Simulation summary

When Au₃CuIn₂ (P4mm) is calculated with PBEsol, the cell volume V (Z = 1) is 106.2 Å³.

We ran PET-OMat-S (machine-learned potential) on Cs₂AlGaC₄O₁₂ (P1̄) and found that its cell volume V (20 atoms) is 277.3 Å³ and its volume per atom is 13.87 Å³.

When PbGeSi (P3m1) is calculated with PBEsol, the cell volume V is 324.5 Å³, the number of formula units Z is 4 and the volume per atom is 27.04 Å³.

When Li₁₅Hf₈N₁₆ (P3m1) is calculated with r2SCAN, the cell volume V is 394.3 Å³ and the number of formula units Z is 1.

When BaHg₂O₂ (C2/m) is calculated with r2SCAN+rVV10, the cell volume V is 245.0 Å³ and the number of formula units Z is 2.

We ran HSE06+D3(BJ) on C₁₄H₈Se₂ (P2₁/c) and found that its cell volume V is 548.8 Å³, its number of atoms in the cell is 48 and its volume per atom is 11.43 Å³.

We ran r2SCAN+D3(BJ) on TiTeSe (Cm) and found that its cell volume V is 445.1 Å³ and its number of atoms in the cell is 18.

We ran WC on NaCaLaF6 (P3) and found that its cell volume V is 117.9 Å³, its number of formula units Z is 1 and its volume per atom is 13.10 Å³.

When Ti₄CO₅ (C2/m) is calculated with PBEsol, the cell volume V is 213.4 Å³, the number of atoms in the cell is 20 and the volume per atom is 10.67 Å³.

When MnFeCoAl (F-43m) is calculated with MACE-MPA-0 (machine-learned potential), the cell volume V (Z = 4) is 186.7 Å³.

We ran r2SCAN+D3(BJ)-ATM on LaAgOTe (P3m1) and found that its cell volume V (Z = 1) is 102.8 Å³.

We ran optB88-vdW on palladium monotelluride (PdTe) (Fm3̄m) and found that its cell volume V (Z = 4) is 182.2 Å³.

When Gd₂Rh₁₂As₇ (P3̄) is calculated with PBE+U, the cell volume V is 339.1 Å³, the number of atoms in the cell is 21 and the volume per atom is 16.15 Å³.

When In3AlN4 (Pm) is calculated with r2SCAN, the cell volume V (8 atoms) is 113.2 Å³.

We ran r2SCAN+D3(BJ)-ATM on YInSe₃ (Cm) and found that its cell volume V (10 atoms) is 289.2 Å³.

We ran rVV10 on α-GeSe (Pnma) and found that its cell volume V (8 atoms) is 200.3 Å³.

When BaPt2Zn2 (I4/mmm) is calculated with PBEsol, the cell volume V is 203.3 Å³ and the number of formula units Z is 2.

When Sc₃Al₂N₅ (C2/m) is calculated with PET-MAD-S 1.6 (machine-learned potential), the cell volume V (20 atoms) is 203.3 Å³.

We ran PBE on defect chalcopyrite cadmium gallium selenide and found that its cell volume V (Z = 2) is 378.0 Å³.

We ran PBEsol on V2MoWPd8 (I4/mmm) and found that its cell volume V is 343.3 Å³, its number of atoms in the cell is 24 and its volume per atom is 14.30 Å³.

When Cs₄SnPb₃Br₁₂ (Im3̄m) is calculated with LAK, the cell volume V (40 atoms) is 1688 Å³.

We ran r2SCAN-L on Cs3ClBr2 (P-3m1) and found that its cell volume V is 274.3 Å³ and its number of atoms in the cell is 6.

We ran r2SCAN+D3(BJ) on NiGa2S4 (P-3m1) (remark: not the ground state) and found that its cell volume V is 135.1 Å³ and its number of formula units Z is 1.

When Ti₃N₂ (Immm) is calculated with r2SCAN, the cell volume V (Z = 2) is 113.4 Å³.